BaPtBi (P-6m2) | r²SCAN+rVV10 | optical reflectivity R at 450 nm 31 % | optical reflectivity R at 550 nm 45 % | optical reflectivity R at 633 nm 50 % | optical reflectivity R at 650 nm 53 %
Hg₂Cd₃SeS₄ (No. 44) | r2SCAN | electron effective mass 0.08 m_0
NiIrTa (No. 44) | HSE06 | lowest zone-center optical phonon frequency (negative if imaginary) 137.6 cm⁻¹
In₅Bi₃S₁₂ (No. 12), N(S), crystallographic site 4i, (x, y, z) = (0.19, 0, 0.35) | r²SCAN with HSE06 band edges | emission FWHM at room temperature for electron capture in charge state 0 0.49 eV
IrRuTaMg (No. 216) | LDA (remark: without LO-TO splitting) | highest-frequency Γ mode without LO–TO splitting 338 cm⁻¹
NbTmSr₂O₆ (No. 44) | r2SCAN | refractive index for light polarized along the a axis 2.045 | refractive index for light polarized along the b axis 2.045 | refractive index nc (E ∥ c) 2.040
Au₆AgSr₂Si (No. 12) | r2SCAN | optical reflectivity R at 450 nm 57 % | optical reflectivity R at 550 nm 58 % | optical reflectivity R at 633 nm 64 % | optical reflectivity R at 650 nm 65 %
Ba10LaMg (I4/mmm) | HSE06 (remark: doubtful: it relaxed to a cell whose proportions differ from the given one's by over 8%) | formation energy from the elements 0.07 eV/atom
C₁₃H₁₄O₂ (No. 4) | r2SCAN | r2SCAN band gap without spin-orbit coupling 3.02 eV
Sc₂Y₃Sb₃ (No. 193) | r²SCAN+rVV10 | Sb 5p orbital occupancy per atom 3.8 | mean energy of the filled antimony 5p states measured from the Fermi level -3.34 eV
MnZnCu₂S₄ (No. 121) | r2SCAN | plasma energy ħω_p 2.45 eV | vF,rms 3.62 ×10⁵ m/s | ρλ 33.7 ×10⁻¹⁶ Ω m² | plasma frequency along the direction where it is lowest 2.37 eV | highest plasma frequency ωp in any direction 2.59 eV | resistivity × MFP along the best axis 32.1 ×10⁻¹⁶ Ω m²
amorphous Ni76Si24 | r2SCAN (remark: a learned potential made the glass) | mass per unit volume 7.880 g/cm³ | average coordination number Z 12.04 | mean bond distance 2.464 Å | formation energy -0.308 eV/atom